{"formula": "Pd4CuIn5", "sg": "P3m1", "case": "under biaxial strain of -1% in the (0001) plane", "xc": "r2SCAN", "cell length a [Å]": 3.197, "lattice parameter c [Å]": 20.95, "D_calc [g cm⁻³]": 9.522, "mean NN distance [Å]": 2.724, "shortest center-to-vertex distance in the In coordination polyhedron [Å]": 2.706, "longest In bond length in the first coordination shell [Å]": 2.785}